Calculated properties

formula; symmetry; case; functional; remark; result
Rb2CdGaSb2; No. 72; -; r2SCAN+rVV10; -; "colour CIELAB (L*) 71; colour CIELAB (a*) 3; colour CIELAB (b*) -2; colour CIELAB (C*) 4"
Dy3CuSiS7; No. 173; at 300 kelvin; DFT (r2SCAN); -; "lattice thermal conductivity within one 100 nm grain (a) 1.2 W/(m K); lattice thermal conductivity within one 100 nm grain (b) 1.2 W/(m K); lattice thermal conductivity within one 100 nm grain (c) 1.8 W/(m K)"
Ir2InB; No. 44; -; DFT (r2SCAN); -; "interband ε2 (0.5 eV) 13; interband ε2 (0.75 eV) 22; interband ε2 (1 eV) 23; interband ε2 (1.25 eV) 26; interband ε2 (1.5 eV) 23; interband ε2 (2 eV) 19"
Cs4RbKAs2; No. 187; -; PBEsol+D3(BJ); doubtful: it includes the strain energy of another functional's geometry; formation energy -0.35 eV per atom